Computed values

LiO$_{2}$ (Fd-3m) by GGA-PBE => unit-cell volume (Z = 16) 784.2 Å³
IrAl$_{3}$ (Pm-3n) by GGA-PBEsol => unit-cell volume 115.1 Å³, number of formula units Z 2, volume per atom 14.38 Å³
L12 Fe$_{3}$Al by r2SCAN+rVV10 => unit-cell volume (4 atoms) 47.98 Å³, volume per atom 11.99 Å³
Au2HgSiS3Se (Cm) by GGA-PBEsol (remark: doubtful) => unit-cell volume 355.0 Å³, number of formula units Z 2
YbPd5 (P6/mmm) by GGA-PBEsol => unit-cell volume (6 atoms) 102.9 Å³
Al$_{2}$SiC$_{3}$ (P6$_{3}$mc) by GGA-PBE => unit-cell volume 130.1 Å³, number of atoms in the cell 12, volume per atom 10.84 Å³
V$_{2}$S$_{3}$Te (P3m1) by rev-vdW-DF2 => unit-cell volume 227.2 Å³, number of formula units Z 2
Ca$_{4}$SiO$_{2}$ (C2/m) by r²SCAN => unit-cell volume 2670 Å³, number of atoms in the cell 140
BaSc$_{2}$S$_{4}$O$_{12}$ (P-1) by GGA-PBEsol => unit-cell volume 280.4 Å³, number of atoms in the cell 19, volume per atom 14.76 Å³
KNpO$_{4}$ (I4mm) by r²SCAN => unit-cell volume 236.6 Å³, number of formula units Z 2
ScCo$_{2}$B$_{6}$ (Immm) by r²SCAN => unit-cell volume 149.9 Å³, number of atoms in the cell 18
MgZnBiSbN$_{4}$ (Pc) by GGA-PBEsol => unit-cell volume 236.2 Å³, number of atoms in the cell 16, volume per atom 14.76 Å³